TiTa₂Rh₅ [Pbam] by r²SCAN => λ at the reflectance dip 520 nm, reflectivity at the dip wavelength 51 %
GeMoO₅ [P4/n] by r²SCAN => incompressibility 42 GPa
ordered Al₁.₅Ga₀.₅Se₃ [Cm], -1.5% (001) biaxial strain by HSEsol => computed VBM–CBM gap 2.71 eV
LiRhGa₅ [P4/mmm] by r²SCAN => unscreened Drude plasma frequency ħω_p 5.86 eV, minimum unscreened plasma energy over polarizations 5.62 eV, lowest plasmon energy ħω_pl 14.78 eV, plasmonic figure of merit −ε′/ε″ at 633 nm 0.33, total solar absorptance of an opaque surface 31 %, visible light transmittance of a 10 nm film 18 %
Fe₂Ru₄GaAl [P4/mmm] by r²SCAN => shear elastic modulus 125 GPa, elastic modulus 318 GPa, Poisson ratio (ν) 0.27, mass density 9.68 g cm⁻³, B 234 GPa, universal anisotropy index A^U 0.36
amorphous Mn41Co40B19 by r²SCAN (remark: a learned potential made the glass; this method failed its lab check) => κ_lat at T = 300 K 0.85 W/m-K
Sc₂MoMn₃ [C2/m] by r²SCAN (remark: metallic, and in good metals electrons carry most of the heat) => Pugh ratio (K/G) 1.62, longitudinal elastic wave velocity (vl) 4.94 km s⁻¹, transverse elastic wave velocity vt 2.88 km s⁻¹, mean sound speed 3.19 km s⁻¹, Debye temperature θD 370 K, κ_min 0.90 W/m-K
SrP5 [P21] by r2SCAN + SOC => electronic band gap at the r2SCAN+SOC level 0.72 eV
Rb₂MgZr₂Se₆ [C2/m] by r2SCAN+rVV10 => energy spacing of the two uppermost valence bands 0.00 eV
spinel Sn3N4 [Fd-3m], interstitial H by HSE => (+1/0) thermodynamic transition level above the valence band edge 1.64 eV, (+1/0) thermodynamic transition level below the conduction band edge 0.00 eV
Ni₁₅O₁₆ [R-3m] by HSE => computed single-spin-channel band gap 4.04 eV
(010) disodium ditungstate surface [Cmc2₁], outermost layer Na, subsurface O by r²SCAN => scalar surface stress ½ Tr f (positive if tensile) -0.2 N/m
NbMo₂Si₆ [C222], +1% (001) biaxial strain by GGA-PBEsol => lowest ω_opt(Γ) (< 0 if imaginary) 175.5 cm-1
NaAlSe₂ [R3m] by PET-OMat-S (machine-learned potential) => incompressibility 46 GPa
(01-15) Ba₂La₂CoTe₂O₁₂ surface [R-3], outermost layer LaO₂, subsurface Ba, from the bulk band edges by HSE => E_vac − E_CBM 1.41 eV
HfCo₂Au [P4/mmm] by r²SCAN => μ_Hf -0.23 μ_B, μ_Co 0.82 μ_B
Ti₂TaSb [P4₂/mmc], niobium-on-tantalum substitution, 1 out of 8 by r²SCAN => lattice parameter a 5.205 Å, c-axis length 5.276 Å, mean distance between the dopant and its 14 nearest neighbours 3.037 Å, volume change per atom 0.026 %
Cs₂RhClBr₅ [I4mm] by r²SCAN => lowest ω_opt(Γ) (< 0 if imaginary) 39.96 cm-1
SrMn₂Sb₂ [P-3m1] by HSE (remark: not the ground state; doubtful: it relaxed to a cell whose proportions differ from the given one's by over 8%) => E_form -0.68 eV/atom
BaAgScSe₃ [P2₁/m], gadolinium-on-silver substitution, growth conditions most conducive to defect formation by r2SCAN+rVV10 with HSE06 band edges (remark: further charges may be stable) => defect formation energy ΔHD,q (q = +1, EF = EV) 2.94 eV, defect formation energy ΔHD,q (q = 0, EF = EV) 4.33 eV
Ta2C on 6H-SiC(000-1) by r2SCAN with HSE06 band edges (remark: this method failed its lab check) => electron injection barrier 0.08 eV, hole injection barrier 2.83 eV
Cs₃AcNp₂Te₆ [C2/m] by r2SCAN+rVV10 => cohesive energy per atom 4.14 eV/atom, mass density 6.06 g cm⁻³
Eu2CuZn [R3m] by rVV10 => elastic tensor component C13 16.77 GPa, elastic tensor component C33 24.10 GPa, elastic tensor component C44 10.52 GPa, highest spin moment of any atom 6.909 μ_B, polycrystalline Poisson's ratio ν (Hill average) 0.331, longitudinal wave speed cL in a polycrystal 2.436 km s⁻¹
La4Bi3Te [Fmmm] by r²SCAN => lattice parameter a 9.357 Å, lattice constant b 9.363 Å, c-axis length 13.24 Å, mass density 7.505 g cm⁻³, average nearest-neighbor distance ⟨dNN⟩ 3.301 Å
La2Co4AlGe3 [P-4m2] by r²SCAN => mass density 7.29 g cm⁻³
PbAl12O19 [P63/mmc] by HSE => computed VBM–CBM gap 5.78 eV
C8H20BNaO4 [P21212] by r2SCAN+rVV10 => phonon cutoff frequency 3106 cm-1, zone-center wavenumber νLO of the highest longitudinal mode 3106 cm-1
BaSn₂S₅ [Pccn] by vdW-DF3-opt2 => E_form -0.93 eV/atom
Zr₆CoPt₂ [Amm2] by r²SCAN => incompressibility 133 GPa
baddeleyite-type NbNO [P2₁/c] by r²SCAN => shortest N–X distance (X in the first shell) 2.045 Å, d_max from N to its first coordination shell 2.203 Å
Y6Pd5Cu [Cmmm] by r²SCAN => E_form -0.78 eV/atom
Cs₂CoPd₃F₁₂ [P-1] by HSE => highest Co on-site moment magnitude within atom-centered spheres 2.62 μ_B, highest Pd on-site moment magnitude within atom-centered spheres 1.43 μ_B, highest F on-site moment magnitude within atom-centered spheres 0.10 μ_B